- defect chalcopyrite ZnGa₂Te₄: PET-OMat-S (machine-learned potential) unit cell volume (14 atoms) 444.2 Å³